r2SCAN+rVV10 predicts that a neutral S vacancy in HgIn4P4S (space group R3m) has a vacancy-induced Δμ_tot of 0.00 μ_B. DFT (r2SCAN) gives a neutral O vacancy in α-quartz-type gallium(III) arsenate a vacancy-induced Δμ_tot of 0.00 μ_B.